First-principles data

Task: estimate the DFT (r2SCAN) result for an excess electron self-trapped as a small polaron in Hg₂P₂O₇·2H₂O (P1̄).
Answer: trapping energy 0.32 eV, level below conduction band 1.67 eV, distortion energy 1.35 eV and hopping barrier 0.32 eV

Q: What does DFT-PBEsol give for RhAsSe (P2₁3) (at 20 GPa)?
A: The static dielectric constant is 23.7.

Q: What does DFT (r2SCAN) give for BaBiO2I (Cmcm) (at 300 K)?
A: The median speed (heat carriers along the worst direction) is 1.1 km/s and the median lifetime (heat carriers along the worst direction) is 26 ps.

Q: What does DFT (r2SCAN) give for ordered YW₀.₅Mo₀.₅B₄ (Pmc2₁)?
A: The shear modulus is 203 GPa and the Young's modulus is 468 GPa.